Within DFT-r2SCAN, LaZr3C2N2 (R-3m) is found to have a volume of the conventional unit cell (hexagonal axes, Z = 3) of 332.6 Å³.